DFT results

compound; space group; theory; result
lanthanum aluminium oxide; I4/mcm, #140; r2SCAN; "volume of the conventional unit cell 218.0 Å³; number of atoms in the cell 20; volume per atom 10.90 Å³"
CoCuNi; I4mm, #107; EAM (force field); "unit cell volume 67.61 Å³; number of formula units Z 2"
AuBa4Cu3; P-6m2, #187; PBEsol; "unit cell volume 279.2 Å³; number of formula units Z 1"
Br8Na2NpPb; P2/m, #10; r2SCAN+rVV10; "cell volume (12 atoms) 397.7 Å³; volume per atom 33.14 Å³"
Cd3S2Se; Pmn21; PBEsol; "unit-cell volume (12 atoms) 309.3 Å³; volume per atom 25.78 Å³"
barium aluminum sulfide; Fdd2, #43; r2SCAN; "cell volume 1435 Å³; number of atoms in the cell 56"
Ag2Al2SSe3; C2, #5; HSE06; "conventional cell volume 381.2 Å³; number of atoms in the cell 16"
NiZn6; Cmcm, #63; r2SCAN; "unit-cell volume (Z = 4) 387.8 Å³; volume per atom 13.85 Å³"